crystal; symmetry; theory; plasma frequency ω_p of the free electrons [eV]
K₂GeH₂; P-1, no. 2; r2SCAN, from the optical spectrum; 2.10
V3PtN; Pm-3m; r2SCAN, from the optical spectrum; 2.32
CaLaO₂; R-3m, no. 166; r2SCAN, from the optical spectrum; 4.26
Pd₆Se; Pnma, no. 62; r2SCAN+rVV10, from the optical spectrum; 2.58
Sr₃CrSe₅; P6₃/mcm, no. 193; r2SCAN, from the optical spectrum; 2.80
HoIrSi₂; Cmcm, no. 63; r2SCAN, from the optical spectrum; 5.24
Tm₆Ni₂Ga; Immm, no. 71; r2SCAN, from the optical spectrum; 1.81
PtAu2Al6; Immm; r2SCAN, from the optical spectrum; 7.61
BiFeO; P2/c, no. 13; r2SCAN+rVV10, from the optical spectrum; 3.57
La2In3Sn3; P4mm; r2SCAN, from the optical spectrum; 4.50
Sc18C2O6N9H; Pmmm; r2SCAN, from the optical spectrum; 3.13
Bi₆TaO₁₂; R-3, no. 148; r2SCAN, from the optical spectrum; 1.47
Tb₅Tl₃; I4/mcm, no. 140; r2SCAN, from the optical spectrum; 1.95